Computed values

We ran PET-OMat-S (machine-learned potential) on Ba2Pt2SnSbGe4 in Amm2 and found that its cell volume (20 atoms) is 481.9 Å³ and its volume per atom is 24.09 Å³.

When cubic SnPdZr in No. 216 is calculated with MACE-MPA-0 (machine-learned potential), the cell volume V (Z = 4) is 261.1 Å³.

When Zr5C2N3 in C2/m is calculated with PET-OMat-S (machine-learned potential), the volume of the conventional unit cell is 250.2 Å³ and the number of formula units Z is 2.

We ran PBEsol on tetragonal Ag2Pd3 in No. 123 and found that its unit cell volume (Z = 2) is 153.2 Å³.

We ran PET-OMat-S (machine-learned potential) on rhombohedral Al3In4N2Sb5 in No. 160 and found that its volume of the conventional unit cell (hexagonal axes, Z = 3) is 1151 Å³.

We ran vdW-DF2 on orthorhombic Ti3HfZr2O2 in No. 44 and found that its unit cell volume (16 atoms) is 262.2 Å³ and its volume per atom is 16.39 Å³.

We ran LDA on B2 AuMg in No. 221 and found that its unit cell volume is 33.44 Å³ and its number of formula units Z is 1.

We ran r2SCAN on orthorhombic GaAgSr in No. 62 and found that its volume of the conventional unit cell (Z = 4) is 293.3 Å³.

When BaAg2S2 in P-3m1 is calculated with PET-OMAD-S+D3(BJ) (machine-learned potential), the unit cell volume is 109.6 Å³ and the number of formula units Z is 1.

When monoclinic ZnAg2SiSTe3 in No. 8 is calculated with PBEsol, the unit-cell volume is 424.5 Å³ and the number of formula units Z is 2.

When monoclinic SnCuO3 in No. 9 is calculated with r2SCAN, the unit cell volume is 223.4 Å³ and the number of formula units Z is 4.

When perovskite ZnKF3 is calculated with r2SCAN+rVV10, the unit cell volume (5 atoms) is 65.30 Å³ and the volume per atom is 13.06 Å³.